Computed values

Crystal & Space group & Case & Method & Remark & Result \\
\hline
trigonal BiBaSbO6 & P-31c & V_{Sb} center & r²SCAN with HSE06 band edges & - & N_unpaired (q = -5) 0.00 \\
Sr2CuGaO3S & P4/nmm & N on O's site, site 4f at 0.75 0.25 0.29 & r²SCAN with HSE06 band edges & further charges may be stable & N_unpaired (q = 0) 1; N_unpaired (q = -1) 0.00 \\
orthorhombic Ba5P2O2 & Ima2 & V_{P} center & r²SCAN+rVV10 with HSE06 band edges & further charges may be stable & N_unpaired (q = +2) 1; N_unpaired (q = +1) 0.00; N_unpaired (q = 0) 1 \\
tetragonal Zr3GeO8 & I-42m & N_{O} center, 8i position, fractional coordinates 0.21, 0.21, 0.41 & r²SCAN with HSE06 band edges & further charges may be stable & N_unpaired (q = +3) 0.00; N_unpaired (q = +2) 1; N_unpaired (q = +1) 0.00; N_unpaired (q = -1) 0.00 \\